{"compound": "YHfPt6", "space_group": "P4/mmm", "method": "r2SCAN", "remark": "metallic, and in good metals electrons carry most of the heat", "B/G": 2.32, "P-wave velocity VP [km s⁻¹]": 4.32, "transverse wave speed cT [km s⁻¹]": 2.26, "average sound speed v_avg [km s⁻¹]": 2.53, "Debye temperature [K]": 295, "glass limit of κ_lat [W/(m K)]": 0.76}